First-principles data

When ScCo2Sn intermetallic (space group I4/mmm) is calculated with DFT (r2SCAN) (remark: the magnetic order is undecided), the total magnetic moment per formula unit is 0.00 μB.

We ran DFT-PBEsol on lanthanum manganese iridium arsenide (La2MnIr4As3) (space group P-4m2) (remark: not the ground state) and found that its total magnetic moment per formula unit is 2.11 μB.